According to r²SCAN with HSE06 band edges, H at an interstitial site (H$_\text{i}$) in sulvanite-type Cu$_3$NbS$_4$ has a transition level above valence band (+1/0) of 1.55 eV, a transition level below conduction band (+1/0) of 1.07 eV, a transition level above valence band (0/-1) of 1.75 eV and a transition level below conduction band (0/-1) of 0.88 eV. According to DD-RSH-CAM, Mg on Te's site in Mg3TeO6 [R3] has a transition level above valence band (-3/-4) of 5.81 eV and a transition level below conduction band (-3/-4) of 1.22 eV. At the PBE0 level, La on Zr's site next to interstitial H in monoclinic ZrO2 [P21/c] shows a transition level above valence band (+1/0) of 0.89 eV and a transition level above valence band (0/-2) of 4.52 eV. According to HSE06, the Te vacancy (VTe) in Ag1 In1 Te4 Zn2 [No. 121] has a transition level above valence band (+2/0) of 0.40 eV, a transition level below conduction band (+2/0) of 1.13 eV, a transition level above valence band (0/-2) of 1.52 eV and a transition level below conduction band (0/-2) of 0.01 eV. At the DD-RSH-CAM level, H at an interstitial site (H$_\text{i}$) in ordered ZnSe$_{0.8}$S$_{0.2}$ [No. 160] shows a transition level above valence band (+1/-1) of 2.08 eV and a transition level below conduction band (+1/-1) of 1.00 eV. At the r2SCAN level, a P substitutional on O (PO) in non-crystalline Zr$_2$Al$_2$O$_7$ (mean across sites) (remark: the same calculation in HSE06 failed its lab check; a learned potential made the glass) shows a transition level above valence band (+1/0) of 3.02 eV, a transition level above valence band (0/-1) of 2.12 eV and a transition level above valence band (+1/-1) of 2.57 eV. According to HSE06, Al vacancy in MgAl2TiO6 [R3] (site 3a at 0 0 0.71) (remark: further charges may be stable) has a transition level above valence band (0/-1) of 1.20 eV, a transition level below conduction band (0/-1) of 4.04 eV, a transition level above valence band (-1/-3) of 1.78 eV and a transition level below conduction band (-1/-3) of 3.46 eV. According to r2SCAN, Cr on Si's site in amorphous Al2SiO5 (mean over sites) (remark: the same calculation in HSE06 failed its lab check; a learned potential made the glass) has a transition level above valence band (+2/+1) of -0.55 eV, a transition level above valence band (+1/0) of 0.67 eV, a transition level above valence band (0/-1) of 2.27 eV and a transition level above valence band (-1/-2) of 4.22 eV. According to DD-RSH-CAM, a Zn substitutional on Ti (ZnTi) in rutile TiO$_2$ has a transition level above valence band (-1/-2) of 1.04 eV and a transition level below conduction band (-1/-2) of 3.03 eV. According to HSE06, the P vacancy (VP) in Cd1 Ga1 P1 S1 [No. 160] (remark: further charges may be stable) has a transition level above valence band (+3/+1) of 0.68 eV, a transition level below conduction band (+3/+1) of 1.45 eV, a transition level above valence band (+1/0) of 1.36 eV, a transition level below conduction band (+1/0) of 0.77 eV, a transition level above valence band (0/-1) of 1.47 eV and a transition level below conduction band (0/-1) of 0.66 eV. At the r²SCAN+rVV10 with HSE06 band edges level, a Sn substitutional on As (SnAs) in alpha-As$_2$Te$_3$ [No. 12] (site multiplicity 4, Wyckoff letter i, coordinates 0.29, 0, 0.86) shows a transition level above valence band (+1/0) of 0.39 eV, a transition level below conduction band (+1/0) of 0.37 eV, a transition level above valence band (0/-1) of 0.46 eV and a transition level below conduction band (0/-1) of 0.30 eV. At the r²SCAN with HSE06 band edges level, O on S's site in LaS2 [Pnma] (site 8d at 0.13 0.57 0.24) shows a transition level above valence band (+1/0) of 0.10 eV and a transition level below conduction band (+1/0) of 1.21 eV. At the DD-RSH-CAM level, a C substitutional on O (CO) in O9 S2 Zn3 [No. 11] (reduced coordinates (0.63, 0.25, 0.26), position 2e) shows a transition level above valence band (-1/-2) of 6.39 eV and a transition level below conduction band (-1/-2) of 1.96 eV. At the HSE06 level, an As substitutional on Si (AsSi) in Ba2 O8 Si3 [No. 4] (site 2a: 0.15 0.02 0.39) shows a transition level above valence band (+1/-1) of 3.67 eV and a transition level below conduction band (+1/-1) of 2.61 eV. According to r²SCAN+rVV10 with HSE06 band edges, a F substitutional on O (FO) in tellurite (TeO$_2$) (on the 8c site with fractional coordinates (0.21, 0.08, 0.67)) has a transition level above valence band (+1/-1) of 2.52 eV and a transition level below conduction band (+1/-1) of 0.77 eV. At the HSE06 level, Al on Ga's site next to P on N's site in wurtzite GaN [P63mc] shows a transition level above valence band (+1/0) of 0.19 eV and a transition level below conduction band (+1/0) of 3.01 eV.